Calculated properties

DFT (PBEsol) run on V₄FeCo₅Al₂ (space group #139) finished: unit-cell volume = 276.7 Å³, number of atoms in the cell = 24
PET-OMat-S (machine-learned potential) run on Zn₂In₃MnS₈ (space group #166) finished: unit cell volume (hexagonal axes, 42 atoms) = 891.9 Å³
SOGGA run on Rb₂Ag₂HfTe₄ (space group #12) finished: volume of the unit cell (18 atoms) = 540.4 Å³, volume per atom = 30.02 Å³
DFT (PBEsol) run on SrCa₃N₄H₂ (space group #1) finished: unit cell volume = 151.2 Å³, number of atoms in the cell = 10
DFT (PBEsol) run on TlNbO₄ (space group #13) finished: cell volume (Z = 2) = 153.3 Å³
r2SCAN meta-GGA run on potarite (PdHg) (space group P4/mmm) finished: cell volume = 34.98 Å³, number of atoms in the cell = 2
OFR2 run on Co₄Cu₃Pd (space group #187) finished: unit cell volume = 91.57 Å³, number of atoms in the cell = 8
r2SCAN+rVV10 run on NaLiTe (space group #194) finished: conventional cell volume (Z = 2) = 145.8 Å³
rev-vdW-DF2 run on 1T'-tantalum(IV) telluride (space group #12) finished: unit cell volume = 474.6 Å³, number of formula units Z = 6
DFT (PBEsol) run on Mn2Pd3Au3 (space group Pmmm) finished: volume of the unit cell = 122.1 Å³, number of formula units Z = 1
r2SCANh run on barium indium tantalate (Ba₂InTaO₆) (space group #225) finished: unit-cell volume (40 atoms) = 568.8 Å³, volume per atom = 14.22 Å³
r2SCANh run on In₅P₃Te₃ (space group #8) finished: conventional cell volume = 661.8 Å³, number of formula units Z = 2
PET-OMAD-S (machine-learned potential) run on Ba2LaBiO6 (space group R-3) finished: unit cell volume (hexagonal axes) = 510.0 Å³, number of formula units Z = 3
PET-OMat-S (machine-learned potential) run on Ti₃Ta₂Ru₄Co (space group #99) finished: cell volume V (10 atoms) = 149.0 Å³
r2SCAN meta-GGA run on YHf2Sn (space group Cmcm) finished: volume of the unit cell = 403.4 Å³, number of atoms in the cell = 16, volume per atom = 25.21 Å³
DFT (PBEsol) run on Rb₂LiAlH₆ (space group #225) finished: volume of the conventional unit cell = 506.8 Å³, number of formula units Z = 4, volume per atom = 12.67 Å³
HSE06 hybrid DFT run on ZrTiAg (space group #129) finished: unit cell volume = 114.9 Å³, number of formula units Z = 2
r2SCAN meta-GGA run on half-Heusler ScPdSb (space group #216) finished: unit cell volume (Z = 4) = 255.1 Å³
r2SCAN meta-GGA run on Cs2NiRhS4 (space group P2/c) finished: volume of the conventional unit cell = 356.0 Å³, number of atoms in the cell = 16, volume per atom = 22.25 Å³
PET-OMat-S (machine-learned potential) run on Mg₂Hg₄Se₅S (space group #1) finished: cell volume = 345.3 Å³, number of atoms in the cell = 12, volume per atom = 28.77 Å³
DFT (PBE) run on TaSi2C3 (space group P3m1) finished: conventional cell volume (Z = 2) = 141.4 Å³
DFT (PBE) run on Cd₂P₃I (space group #15) finished: unit cell volume (Z = 4) = 593.7 Å³, volume per atom = 24.74 Å³
r2SCAN meta-GGA run on Sc₂NbZn (space group #123) finished: cell volume (4 atoms) = 78.09 Å³
r2SCAN meta-GGA run on CaTaWC (space group #63) finished: conventional cell volume = 3154 Å³, number of formula units Z = 40, volume per atom = 19.71 Å³
DFT (PBE) run on Ce4AuPdCu2 (space group Pmmm) finished: volume of the unit cell = 172.5 Å³, number of formula units Z = 1, volume per atom = 21.57 Å³
GAM run on Rb₂K₂MgBi₂ (space group #166) finished: conventional cell volume (hexagonal axes) = 1144 Å³, number of atoms in the cell = 21
r2SCAN meta-GGA run on Ti₂Nb₃CrN₆ (space group #156) finished: conventional cell volume = 120.4 Å³, number of formula units Z = 1
DFT-LDA run on Pt₃PdGeSi₃ (space group #6) finished: conventional cell volume = 118.9 Å³, number of atoms in the cell = 8
r2SCAN+rVV10 run on Sr2PbO4-type dicadmium stannate finished: conventional cell volume (Z = 2) = 175.7 Å³
r2SCAN meta-GGA run on MgBeAl₂Te₅ (space group #8) finished: volume of the unit cell = 550.6 Å³, number of formula units Z = 2
r2SCAN+rVV10 run on Bi₂Sb₃P₃ (space group #2) finished: volume of the unit cell (32 atoms) = 936.3 Å³
vdW-DF run on Ti₂CuGa (space group #123) finished: cell volume V = 62.72 Å³, number of atoms in the cell = 4